Computed values

K2Ir(NH3)Cl5 (Pnma) | r2SCAN | V/N 20.1 Å3/atom
BaCoN (Pnma) | r2SCAN | V/N 19.9 Å3/atom
SrPdAs (P63/mmc) | r2SCAN | V/N 23.7 Å3/atom
Ni2Ir2Cu (P-1) | r2SCAN | V/N 12.3 Å3/atom
Li4CuNi3O8 (C2/m) | r2SCAN+U | V/N 8.5 Å3/atom
RuPdAl2 (P4/mmm) | r2SCAN | V/N 13.5 Å3/atom
BaCa2Zn2 (Cmmm) | r2SCAN | V/N 33.5 Å3/atom
Y3Rh2PtZn3 (P-62m) | r2SCAN | V/N 19.0 Å3/atom